Computed values

| compound | symmetry | method | result |
|---|---|---|---|
| ReF$_4$ | P2/c | r2SCAN+rVV10 | unit-cell volume 136.7 Å³; number of formula units Z 2 |
| Co$_2$IrO$_4$ | P$\bar{4}$m2 | r2SCAN+U | unit-cell volume 308.3 Å³; number of atoms in the cell 28 |
| NaBiSe2 | R-3m | DFT (r2SCAN) | unit-cell volume (hexagonal axes, 12 atoms) 322.9 Å³; volume per atom 26.91 Å³ |
| Ca$_2$NiCoN$_2$ | P4$_2$/mnm | DFT (r2SCAN) | unit-cell volume 176.4 Å³; number of atoms in the cell 12; volume per atom 14.70 Å³ |
| CsCl-type HfIr | - | DFT (r2SCAN) | unit-cell volume (2 atoms) 34.79 Å³ |
| K$_2$SnO$_2$ | P$\bar{1}$ | DFT (r2SCAN) | unit-cell volume (20 atoms) 436.0 Å³ |
| HfNb$_2$O$_5$ | P$\bar{1}$ | DFT (r2SCAN) | unit-cell volume (Z = 4) 444.5 Å³ |
| Sr2HfNbO6 | No. 123 | PET-OMAD-S (machine-learned potential) | unit-cell volume (Z = 1) 133.8 Å³ |